Formula; Space group; Case; Theory; Remark; Result
Cs2NaMoF6; Fm-3m; -; DFT-HSE06; -; calculated least direct gap 4.91 eV
body-centered cubic Mo(110)/cubic perovskite KMgH3(110); -; -; r²SCAN+rVV10 with HSE06 band edges; this method failed a lab check: a barrier's change between two metals on one substrate; "electron barrier 0.08 eV; hole barrier 3.54 eV"
NbNiCuZn; F-43m; -; DFT-r2SCAN; -; "elastic constant (C11) 217 GPa; elastic constant (C12) 165 GPa; elastic constant (C44) 96.7 GPa"
trigonal Cs3Sb2Cl9; P-3m1; -; r²SCAN+rVV10; -; "mean Bader basin volume (Cs) 38.5 Å³; mean Bader basin volume (Sb) 18.1 Å³; mean Bader basin volume (Cl) 33.0 Å³"
AgCuS; Cmcm; -; DFT-r2SCAN; -; static dielectric constant 12.7
Sr3SiSe; Imma; -; TM; doubtful: it includes the strain energy of another functional's geometry; formation energy -0.90 eV/atom
ZnVO3; Pnma; -; r²SCAN+U; -; "electron mass (along a) 0.55 m_e; electron mass (along c) 1.1 m_e"
MgSbSe2I; C2/m; (100) surface, 6.6 Å film; DFT (LDA); -; calculated band gap 0.83 eV
CaMn2C2; I4/mmm; -; DFT-r2SCAN; -; "nearest neighbours (Mn–C) 1.98 Å; nearest neighbours (Ca–C) 2.94 Å"
alpha-Ti; P63/mmc; +0.5% uniaxial strain along [11-20]; MEAM (force field); without LO-TO splitting; highest zone-center phonon 257 cm-1
Sr2ErMoO6; P21/c; -; r²SCAN+U and HSE06; -; "electronic permittivity 4.48; ionic permittivity 22.2; refractive index 2.12; birefringence 0.033; reflectance below the gap 0.128; electronic polarisability 17.6 Å³ per formula unit"
LaPS; Pnma; (001) surface; DFT-r2SCAN; -; surface energy 0.52 J/m2
YZnGe; P6_3/mmc; (0001) facet; r²SCAN+rVV10; -; surface energy 1.71 J/m2
In2Ti5O11; P-1; -; r²SCAN+U+rVV10; -; calculated least direct gap 1.62 eV
CaF2-type NiSi2(110) grown on monoclinic Y2SiO5(20-1); -; -; r²SCAN+rVV10; -; "shortest distance across 1.67 Å; interface dipole 1.52 eV"
Cs2KIrO6; Fm-3m; -; DFT-r2SCAN; -; "highest phonon frequency 790 cm-1; mean phonon frequency 288 cm-1; Debye temperature of the mean phonon frequency 553 K; widest phonon gap 163 cm-1; zero point energy 53.6 meV/atom; isochoric specific heat at 298 K 0.341 J/(g K)"
Mg2Ag2Ga; Cmc2_1; -; DFT-r2SCAN; -; "interband ε2 (3 eV) 9.0; interband ε2 (5 eV) 2.3"
Ti2MoAu; Fm-3m; -; DFT-r2SCAN; -; "shear modulus 65 GPa; Young's modulus 175 GPa"
ScZnInGa; Pmmm; -; DFT-r2SCAN; -; volume 18.4 Å³/atom
SrZrSi3O9; P-6c2; conduction electrons; r²SCAN + spin-orbit coupling; -; "highest power factor over relaxation time (300 K) 8.0 ×10¹⁰ W/(m K² s); highest power factor over relaxation time (600 K) 16 ×10¹⁰ W/(m K² s); highest power factor over relaxation time (900 K) 20 ×10¹⁰ W/(m K² s)"
FeB-type ThSi; -; -; DFT-r2SCAN; -; "unscreened plasma energy of free electrons 2.85 eV; least unscreened plasma energy over polarisations 2.53 eV; lowest plasmon 14.99 eV; plasmonic quality −ε1/ε2 at 633 nm 0.11; sunlight absorbed by an opaque piece 40 %; daylight through a 10 nm film 24 %"
Y2Ga2Te; R-3m; -; DFT-r2SCAN; -; "plasma energy 2.4 eV; root mean square Fermi speed 0.59 ×10⁶ m/s; states of both spins at Fermi level 0.15 per eV per atom; electron phonon coupling lambda 0.12; transport electron phonon coupling 0.14; phonon energy below which half of the transport coupling lies 19 meV"
Y3AlN; Pm-3m; -; DFT-r2SCAN; -; states at the Fermi level 0.40 per eV per atom
Ba4SrPt; Cmcm; -; DFT-r2SCAN; -; calculated band gap 0.00 eV
Er2Mn2O7; Fd-3m; T = 600 K; r²SCAN+U; -; "cubic forces at classical thermal displacements percent of harmonic 18; four phonon percent of heat carrying phonons scattering 25; tunnelling percent of conductivity 28"
Ta2Nb; P-3m1; (21-30) facet; DFT-r2SCAN; -; surface energy 2.63 J/m2
H4PdO2I2; Pmna; external pressure of 2.5 GPa; rev-vdW-DF2; -; volume 15.3 Å³/atom
Ta4ZrVN6; P-6; -; MACE-MPA-0 (machine-learned potential); -; lowest optical phonon at the zone centre (negative if imaginary) 60.86 cm⁻¹
Ca3Ni7Ag2; R-3m; -; DFT-r2SCAN; -; volume 15.5 Å³/atom
Pd3TaTeSe7; Pm; ε_[001] = +1.2%, uniaxial; rVV10; -; "density of states within about 0.4 eV of the Fermi level 0.438 states/eV per atom; energy relative to the unstrained cell 0.388 meV/atom; uniaxial stress, positive in tension 0.580 GPa"
SrIrGe2; R-3m; +2.25% biaxial strain in the (0001) plane; DFT-PBEsol; -; strain normal to the (0001) plane -2.032 %
La3Pd7Sb4; C2/m; -; DFT-r2SCAN; -; "nearest neighbours (Pd–Sb) 2.70 Å; nearest neighbours (La–Pd) 3.06 Å"